Simulation summary

Q: What does r²SCAN+U give for FeSO4·2H2O (Pccn)?
A: The mean Bader charge (Fe) is 1.59 e, the mean Bader charge (H) is 0.63 e, the mean Bader charge (S) is 4.08 e and the mean Bader charge (O) is -1.37 e.

Q: What does r²SCAN with HSE06 band edges give for interstitial S in SrSnS3 (Pnma) (in the growth that favours it most)?
A: The formation energy with Fermi level at valence band top (charge +2) is 0.73 eV, the formation energy with Fermi level at valence band top (charge +1) is 1.46 eV and the formation energy with Fermi level at valence band top (charge 0) is 1.93 eV.

Q: What does PBEsol give for Al2AsP (R-3m) (ε_biax = +2.4% in the (0001) plane, all other strains zero)?
A: The lowest optical phonon at the zone centre (negative if imaginary) is 70.39 cm⁻¹.

Task: estimate the MACE-MPA-0 (machine-learned potential) result for CuPtAl12 (R-3) (remark: without LO-TO splitting).
Answer: top optical phonon 300 cm-1

Task: estimate the r²SCAN with spin–orbit coupling result for Bi2OSr4 (I4/mmm) (remark: The undoped crystal's own electrons and holes change the coefficient by 10 μV/K or more up to 10¹⁸ per cm³ at 900 K, and the second set's often at heavier doping and lower temperature too. Those values hang on the gap, and on giving electrons and holes the same relaxation time. r2SCAN usually makes a gap too narrow. HSE06 gives these bands a gap of 0.86 eV).
Answer: undoped carriers of each sign (600 K) 1.3e+16 per cm³ and undoped carriers of each sign (900 K) 3.2e+17 per cm³

Q: What does r2SCAN give for Al6Sc5Ti (Immm)?
A: The mean spins with what they induce (Ti) is 0.71 μB.

Q: What does r2SCAN give for YNbCN (P-6m2)?
A: The volume is 12.7 Å³/atom.

Task: estimate the r²SCAN+rVV10 result for Ca4BiS2 (Cmcm).
Answer: electrons outside the atoms per formula unit 0.34

Q: What does r2SCAN give for CuS2V (P63/mmc)?
A: The nearest neighbours (Cu–S) is 2.14 Å and the nearest neighbours (V–S) is 2.37 Å.

Task: estimate the HSE06+D3 result for AlTe (P63/mmc).
Answer: calculated band gap 1.12 eV

Task: estimate the PBEsol result for PbS7Zn6 (R3m).
Answer: mean electron mass 0.99 m_e

Task: estimate the DD-RSH-CAM result for S vacancy in Sr2Zn2O2SeS (P3m1) (remark: further charges may be stable).
Answer: transition level above valence band (+2/0) 2.26 eV, transition level below conduction band (+2/0) 1.74 eV, transition level above valence band (0/-1) 3.51 eV and transition level below conduction band (0/-1) 0.49 eV

Q: What does r²SCAN+rVV10 with HSE06 band edges give for a vertical CdBr2/HfSeS heterostructure of monolayers?
A: The electron barrier from the lower sheet into the upper is 1.21 eV.

Q: What does r²SCAN with HSE06 band edges give for a native O interstitial in Ag3BO3 (R-3c) (host decomposition products as atomic reservoirs) (remark: further charges may be stable)?
A: The formation energy with Fermi level in mid gap is 1.29 eV.

Task: estimate the r²SCAN+rVV10 result for F8GeIr (P-1).
Answer: density 5.84 g/cm³, energy above competing phases 31 meV/atom and cohesive energy 3.93 eV/atom

Q: What does r²SCAN+rVV10 shifted to the HSE06 gap give for Ba3Sr3As2P4 (P-62m)?
A: The calculated onset above band gap is 0.66 eV, the onset of direct absorption at 10 per μm is 2.08 eV, the direct absorption at 589 nm is 11 per μm and the efficiency of an ideal solar cell 0.5 μm thick by direct absorption is 17.6 %.

Q: What does optB86b-vdW give for zircon-type LuVO4 (I41/amd)?
A: The energy of formation is -3.15 eV/atom.

Task: estimate the r²SCAN shifted to the HSE06 gap result for KIrF5 (C2/c).
Answer: refractive index at 589 nm (at 18° from a) 1.66, refractive index at 589 nm (along b) 1.67 and refractive index at 589 nm (at 14° from c) 1.70

Task: estimate the r²SCAN+rVV10 result for Br2H6N2Sr (C2/m).
Answer: electron density of states mass 0.42 m_e, effective density of conduction states at 300 K 6.7e+18 per cm³, distance to the next conduction band 1.05 eV, hole mass 3.3 m_e, hole density of states mass 3.8 m_e and effective density of valence states at 300 K 1.8e+20 per cm³

Task: estimate the r2SCAN result for Al3RhY (Pnma).
Answer: plasma frequency 3.31 eV, rms Fermi velocity 4.27 ×10⁵ m/s, resistivity times mean free path 21.8 ×10⁻¹⁶ Ω m², lowest plasma frequency 2.32 eV, highest plasma frequency 4.57 eV and resistivity times mean free path along best axis 12.3 ×10⁻¹⁶ Ω m²

Q: What does r2SCAN give for MgO24P6Zr4 (Pc)?
A: The hole mass (along b) is 24 m_e, the hole mass (at 11° from a) is 26 m_e and the hole mass (at 11° from the normal to the ab plane) is 32 m_e.

Q: What does HSE06 with spin–orbit coupling give for holes in ZrGeTe3Se (Cmc21)?
A: The Seebeck coefficient at 300 K (doping 1e+18 per cm³) is 403 μV/K, the Seebeck coefficient at 300 K (doping 1e+19 per cm³) is 213 μV/K, the Seebeck coefficient at 300 K (doping 1e+20 per cm³) is 79 μV/K and the Seebeck coefficient at 300 K (doping 1e+21 per cm³) is 27 μV/K.

Q: What does PBEsol give for a slab cut parallel to the (10-11) plane of AlFe3Ge (approximately 8 Å thick, indexed in the ordered unit cell, with Zn on the outermost Al sites)?
A: The work function is 4.35 eV.

Q: What does HSE06 give for Cu2O4Sc (C2/c)?
A: The electronic permittivity is 6.40, the refractive index is 2.53, the birefringence is 0.528, the reflectance below the gap is 0.188 and the electronic polarisability is 10.6 Å³ per formula unit.